Simulation summary

r2SCAN+rVV10 run on GaInZnSe3S (P1) finished: unsigned quadrupole coupling constant (QCC) of In = 18.4 MHz, maximum indium nuclear quadrupole resonance (NQR) frequency = 2.93 MHz, Ga-site Vzz = 1.09 ×10²¹ V/m², asymmetry parameter of the electric field gradient at Ga = 0.40, unsigned quadrupole coupling constant (QCC) of Ga = 4.49 MHz, maximum gallium nuclear quadrupole resonance (NQR) frequency = 2.30 MHz
r2SCAN+rVV10 run on K2RbSbCl6 (R3) finished: unsigned quadrupole coupling constant (QCC) of Sb = 20.8 MHz, maximum antimony nuclear quadrupole resonance (NQR) frequency = 6.24 MHz
DFT-r2SCAN run on calcium palladium antimonide (CaPd6Sb) (P4/mmm) finished: unsigned quadrupole coupling constant (QCC) of Sb = 38.5 MHz, maximum antimony nuclear quadrupole resonance (NQR) frequency = 11.6 MHz
DFT-r2SCAN run on Li2SrSiO4 (P3121) finished: unsigned quadrupole coupling constant (QCC) of Sr = 44.5 MHz, maximum strontium nuclear quadrupole resonance (NQR) frequency = 6.93 MHz, Si-site Vzz = 0.90 ×10²¹ V/m², asymmetry parameter of the electric field gradient at Si = 0.62
r2SCAN+rVV10 run on RbAu2SbSe4 (I222) finished: unsigned quadrupole coupling constant (QCC) of Sb = 19.8 MHz, maximum antimony nuclear quadrupole resonance (NQR) frequency = 5.62 MHz, Se-site Vzz = 39.5 ×10²¹ V/m², asymmetry parameter of the electric field gradient at Se = 0.93
DFT-r2SCAN run on lithium scandium tantalum nitride (LiSc2TaN4) (Fmm2) finished: unsigned quadrupole coupling constant (QCC) of Sc = 8.61 MHz, maximum scandium nuclear quadrupole resonance (NQR) frequency = 1.84 MHz, Ta-site Vzz = -27.6 ×10²¹ V/m², asymmetry parameter of the electric field gradient at Ta = 0.37, unsigned quadrupole coupling constant (QCC) of Ta = 2112 MHz, maximum tantalum nuclear quadrupole resonance (NQR) frequency = 446 MHz
DFT-r2SCAN run on Ti4CuAuN2 (P-6m2) finished: unsigned quadrupole coupling constant (QCC) of N = 0.102 MHz, maximum nitrogen nuclear quadrupole resonance (NQR) frequency = 0.077 MHz
DFT-r2SCAN run on La2NiIr2 (Immm) finished: unsigned quadrupole coupling constant (QCC) of Ni = 5.82 MHz, maximum nickel nuclear quadrupole resonance (NQR) frequency = 3.01 MHz
r2SCAN+U run on rubidium manganese chromium fluoride (RbMnCrF6) (P312) finished: unsigned quadrupole coupling constant (QCC) of Mn = 21.9 MHz, maximum manganese nuclear quadrupole resonance (NQR) frequency = 6.57 MHz, Cr-site Vzz = 0.49 ×10²¹ V/m², asymmetry parameter of the electric field gradient at Cr = 0.00, unsigned quadrupole coupling constant (QCC) of Cr = 1.78 MHz, maximum chromium nuclear quadrupole resonance (NQR) frequency = 0.891 MHz
DFT-r2SCAN run on ZrZnGa intermetallic (P-6m2) finished: unsigned quadrupole coupling constant (QCC) of Zn = 6.54 MHz, maximum zinc nuclear quadrupole resonance (NQR) frequency = 1.96 MHz, Ga-site Vzz = 6.21 ×10²¹ V/m², asymmetry parameter of the electric field gradient at Ga = 0.00, unsigned quadrupole coupling constant (QCC) of Ga = 25.7 MHz, maximum gallium nuclear quadrupole resonance (NQR) frequency = 12.8 MHz
DFT-r2SCAN run on calcium lutetium copper selenide (CaLuCuSe3) (Cmcm) finished: unsigned quadrupole coupling constant (QCC) of Lu = 367 MHz, maximum lutetium nuclear quadrupole resonance (NQR) frequency = 78.5 MHz, Cu-site Vzz = 1.30 ×10²¹ V/m², asymmetry parameter of the electric field gradient at Cu = 0.28, unsigned quadrupole coupling constant (QCC) of Cu = 6.89 MHz, maximum copper nuclear quadrupole resonance (NQR) frequency = 3.49 MHz
DFT-r2SCAN run on Ca2ScInO (P4/mmm) finished: unsigned quadrupole coupling constant (QCC) of Sc = 12.3 MHz, maximum scandium nuclear quadrupole resonance (NQR) frequency = 2.64 MHz, In-site Vzz = -4.96 ×10²¹ V/m², asymmetry parameter of the electric field gradient at In = 0.00, unsigned quadrupole coupling constant (QCC) of In = 92.7 MHz, maximum indium nuclear quadrupole resonance (NQR) frequency = 15.4 MHz
r2SCAN+rVV10 run on potassium bismuth oxide (K7BiO2) (Cmmm) finished: unsigned quadrupole coupling constant (QCC) of O = 1.01 MHz, maximum oxygen nuclear quadrupole resonance (NQR) frequency = 0.298 MHz
DFT-r2SCAN run on Hf2TaMn3 intermetallic (P63/mmc) finished: unsigned quadrupole coupling constant (QCC) of Ta = 892 MHz, maximum tantalum nuclear quadrupole resonance (NQR) frequency = 188 MHz, Mn-site Vzz = -1.68 ×10²¹ V/m², asymmetry parameter of the electric field gradient at Mn = 0.20, unsigned quadrupole coupling constant (QCC) of Mn = 13.4 MHz, maximum manganese nuclear quadrupole resonance (NQR) frequency = 4.00 MHz
DFT-r2SCAN run on NiSrGeN (P4/nmm) finished: unsigned quadrupole coupling constant (QCC) of Ni = 8.19 MHz, maximum nickel nuclear quadrupole resonance (NQR) frequency = 4.10 MHz, Ge-site Vzz = -11.6 ×10²¹ V/m², asymmetry parameter of the electric field gradient at Ge = 0.00, unsigned quadrupole coupling constant (QCC) of Ge = 55.0 MHz, maximum germanium nuclear quadrupole resonance (NQR) frequency = 9.17 MHz
r2SCAN+rVV10 run on C9H6BrClS (P21/c) finished: unsigned quadrupole coupling constant (QCC) of Br = 525 MHz, maximum bromine nuclear quadrupole resonance (NQR) frequency = 263 MHz, Cl-site Vzz = 34.6 ×10²¹ V/m², asymmetry parameter of the electric field gradient at Cl = 0.10, unsigned quadrupole coupling constant (QCC) of Cl = 68.3 MHz, maximum chlorine nuclear quadrupole resonance (NQR) frequency = 34.2 MHz
r2SCAN+U+rVV10 run on CsMnRhCl6 (P312) finished: unsigned quadrupole coupling constant (QCC) of Mn = 8.89 MHz, maximum manganese nuclear quadrupole resonance (NQR) frequency = 2.67 MHz, Rh-site Vzz = 0.74 ×10²¹ V/m², asymmetry parameter of the electric field gradient at Rh = 0.00, Cl-site Vzz = 16.9 ×10²¹ V/m², asymmetry parameter of the electric field gradient at Cl = 0.57
DFT-r2SCAN run on Ni2PtCu intermetallic (Cmmm) finished: unsigned quadrupole coupling constant (QCC) of Cu = 9.87 MHz, maximum copper nuclear quadrupole resonance (NQR) frequency = 5.05 MHz
r2SCAN+rVV10 run on AuRbI2Br2 (P21/c) finished: unsigned quadrupole coupling constant (QCC) of I = 1380 MHz, maximum iodine nuclear quadrupole resonance (NQR) frequency = 413 MHz, Br-site Vzz = 57.0 ×10²¹ V/m², asymmetry parameter of the electric field gradient at Br = 0.11, unsigned quadrupole coupling constant (QCC) of Br = 426 MHz, maximum bromine nuclear quadrupole resonance (NQR) frequency = 213 MHz
DFT-r2SCAN run on potassium sodium magnesium hydride (KNa2MgH5) (Immm) finished: unsigned quadrupole coupling constant (QCC) of Na = 1.36 MHz, maximum sodium nuclear quadrupole resonance (NQR) frequency = 0.709 MHz, Mg-site Vzz = 0.19 ×10²¹ V/m², asymmetry parameter of the electric field gradient at Mg = 0.54, unsigned quadrupole coupling constant (QCC) of Mg = 0.914 MHz, maximum magnesium nuclear quadrupole resonance (NQR) frequency = 0.261 MHz
DFT-r2SCAN run on PmCs3Sb2O6 (P-3m1) finished: unsigned quadrupole coupling constant (QCC) of O = 4.98 MHz, maximum oxygen nuclear quadrupole resonance (NQR) frequency = 1.49 MHz
r2SCAN+rVV10 run on Ba6PdPt2 intermetallic (P-31m) finished: unsigned quadrupole coupling constant (QCC) of Pd = 14.6 MHz, maximum palladium nuclear quadrupole resonance (NQR) frequency = 4.38 MHz
DFT-r2SCAN run on Au6Ca2GeSi (Pmmn) finished: unsigned quadrupole coupling constant (QCC) of Ge = 19.5 MHz, maximum germanium nuclear quadrupole resonance (NQR) frequency = 3.24 MHz, Si-site Vzz = 0.48 ×10²¹ V/m²
DFT-r2SCAN run on Sn2InPt2PdCe3 (Amm2) finished: unsigned quadrupole coupling constant (QCC) of In = 104 MHz, maximum indium nuclear quadrupole resonance (NQR) frequency = 17.3 MHz, Sn-site Vzz = 11.0 ×10²¹ V/m², asymmetry parameter of the electric field gradient at Sn = 0.70
DFT-r2SCAN run on barium copper aluminum phosphide (BaCuAlP2) (Cmme) finished: unsigned quadrupole coupling constant (QCC) of Cu = 59.6 MHz, maximum copper nuclear quadrupole resonance (NQR) frequency = 31.0 MHz, Al-site Vzz = 0.99 ×10²¹ V/m², asymmetry parameter of the electric field gradient at Al = 0.32, unsigned quadrupole coupling constant (QCC) of Al = 3.51 MHz, maximum aluminum nuclear quadrupole resonance (NQR) frequency = 1.03 MHz
r2SCAN+U run on NiCaAs2O7 (P21/c) finished: unsigned quadrupole coupling constant (QCC) of Ni = 31.0 MHz, maximum nickel nuclear quadrupole resonance (NQR) frequency = 15.5 MHz
DFT-r2SCAN run on LaTaNbIr2 intermetallic (I-4m2) finished: unsigned quadrupole coupling constant (QCC) of Ta = 1355 MHz, maximum tantalum nuclear quadrupole resonance (NQR) frequency = 290 MHz, Nb-site Vzz = 7.40 ×10²¹ V/m², asymmetry parameter of the electric field gradient at Nb = 0.00, unsigned quadrupole coupling constant (QCC) of Nb = 57.3 MHz, maximum niobium nuclear quadrupole resonance (NQR) frequency = 9.54 MHz
DFT-r2SCAN run on BiZr4AsP2 (P-6m2) finished: unsigned quadrupole coupling constant (QCC) of As = 13.0 MHz, maximum arsenic nuclear quadrupole resonance (NQR) frequency = 6.52 MHz, P-site Vzz = 0.56 ×10²¹ V/m², asymmetry parameter of the electric field gradient at P = 0.00
DFT-r2SCAN run on Zr4TaC4 (I4/m) finished: unsigned quadrupole coupling constant (QCC) of Ta = 4105 MHz, maximum tantalum nuclear quadrupole resonance (NQR) frequency = 880 MHz, C-site Vzz = -1.00 ×10²¹ V/m², asymmetry parameter of the electric field gradient at C = 0.41
DFT-r2SCAN run on ScAsS (Pnma) finished: unsigned quadrupole coupling constant (QCC) of As = 173 MHz, maximum arsenic nuclear quadrupole resonance (NQR) frequency = 87.5 MHz, S-site Vzz = -3.49 ×10²¹ V/m², asymmetry parameter of the electric field gradient at S = 0.16, unsigned quadrupole coupling constant (QCC) of S = 5.86 MHz, maximum sulfur nuclear quadrupole resonance (NQR) frequency = 2.94 MHz
r2SCAN+rVV10 run on HfSe2IBr (P-1) finished: unsigned quadrupole coupling constant (QCC) of I = 500 MHz, maximum iodine nuclear quadrupole resonance (NQR) frequency = 140 MHz, Br-site Vzz = 17.1 ×10²¹ V/m², asymmetry parameter of the electric field gradient at Br = 0.88, unsigned quadrupole coupling constant (QCC) of Br = 128 MHz, maximum bromine nuclear quadrupole resonance (NQR) frequency = 71.6 MHz
r2SCAN+U run on Sr2CuNpO6 (C2/m) finished: unsigned quadrupole coupling constant (QCC) of Cu = 81.8 MHz, maximum copper nuclear quadrupole resonance (NQR) frequency = 40.9 MHz